First-principles data

compound  symmetry  case  lab value  theory  result
SrBaIrO4  I4mm, no. 107  -  -  PBEsol  lattice constant a 3.952 angstrom; unit-cell parameter c 12.96 angstrom; mass density 7.894 g cm⁻³; mean nearest-neighbour (NN) spacing 2.162 angstrom; average distance between Ir and its 6 nearest neighbours 2.009 angstrom
Fe  I4/mmm, no. 139  -  -  PBE  lattice constant a 2.419 angstrom; unit-cell parameter c 3.677 angstrom
perovskite KZnF3  Pm-3m  at 12 GPa  KZnF3 (cubic perovskite, Pm-3m) at ambient pressure: density = 4.024 g/cm³ (295 K, X-ray density); KZnF3 (perovskite, Pm-3m) at ambient pressure: a = 4.06 Å (cubic perovskite cell)  r²SCAN  lattice constant a 3.909 angstrom; mass density 4.490 g cm⁻³; mean nearest-neighbour (NN) spacing 2.116 angstrom; shortest bond length from F to its first coordination sphere 1.954 angstrom; maximum distance from F to its first-shell neighbors 1.954 angstrom; volumetric strain -10.12 %
K2TaNbO6  Pmm2, no. 25  -  -  r²SCAN  lattice constant a 3.988 angstrom; cell parameter along the b axis 7.977 angstrom; unit-cell parameter c 4.039 angstrom; mass density 5.791 g cm⁻³; mean nearest-neighbour (NN) spacing 2.114 angstrom
Sc3AlN4  C2/m, no. 12  -  -  r²SCAN  lattice constant a 10.31 angstrom; cell parameter along the b axis 3.113 angstrom; unit-cell parameter c 5.415 angstrom; mass density 4.223 g cm⁻³; mean nearest-neighbour (NN) spacing 2.166 angstrom; lattice angle β of the conventional cell 99.63 °
NaCl-type CaSe  -  at a pressure of 2 GPa  CaSe (Fm-3m) at ambient pressure: density = 3.8 g/cm³; CaSe (rocksalt, Fm-3m) at ambient pressure: a = 5.91 Å  PBEsol  lattice constant a 5.806 angstrom; mass density 4.040 g cm⁻³; mean nearest-neighbour (NN) spacing 2.903 angstrom; shortest bond length from Ca to its first coordination sphere 2.903 angstrom; maximum distance from Ca to its first-shell neighbors 2.903 angstrom; volumetric strain -3.509 %
MgCdZn2S4  P3m1, no. 156  Cd-site Hg, 1 out of 4  -  r²SCAN  lattice constant a 3.936 angstrom; unit-cell parameter c 12.98 angstrom; average nearest-neighbor distance at the 4-coordinate dopant site 2.525 angstrom; ΔV/V (per-atom volumes) 0.124 %
Pt2PdNiSi4  Pm, no. 6  -1% biaxial strain parallel to (010)  -  LDA  lattice constant a 5.365 angstrom; cell parameter along the b axis 3.541 angstrom; unit-cell parameter c 5.794 angstrom; mass density 10.07 g cm⁻³; mean nearest-neighbour (NN) spacing 2.352 angstrom; shortest bond length from Pt to its first coordination sphere 2.331 angstrom